LaBeSbO in P4/nmm; DFT (PBE); unit cell volume (Z = 2) 160.0 Å³
TaPI in P6̄m2; r2SCAN+D3(BJ); unit cell volume (12 atoms) 278.3 Å³
CsRbI₂ in P6̄m2; DFT (PBEsol); unit cell volume 207.1 Å³; number of formula units Z 1; volume per atom 51.77 Å³
Ca₂Mg₂(CN₂)N₂ in R3̄m; HSE06 hybrid DFT; unit cell volume (hexagonal axes) 365.6 Å³; number of atoms in the cell 27
tungsten mononitride in P6₃/mmc; DFT (PBE); unit cell volume (8 atoms) 81.85 Å³
sodium lanthanum titanate in P4/mmm; DFT (PBEsol); unit cell volume 115.8 Å³; number of formula units Z 1; volume per atom 11.58 Å³
Tc4CoIr3 in Amm2; r2SCAN meta-GGA; unit cell volume 219.0 Å³; number of formula units Z 2
Zn₂TiSnO₆ in R3; r2SCAN+D3(BJ); unit cell volume (hexagonal axes, Z = 3) 323.0 Å³
SrAl₂SnO₆ in I4̄2m; DFT-LDA; unit cell volume 199.8 Å³; number of formula units Z 2
In3Ga2P4As in R3m; DFT (PBE); unit cell volume (hexagonal axes) 743.5 Å³; number of formula units Z 3
CsVOS₂ in Pbcm; DFT (PBE); unit cell volume (Z = 4) 614.8 Å³; volume per atom 30.74 Å³
Hf₂ZrTa₃Cr₆ in Cmmm; PET-OMat-S (machine-learned potential); unit cell volume (Z = 2) 383.3 Å³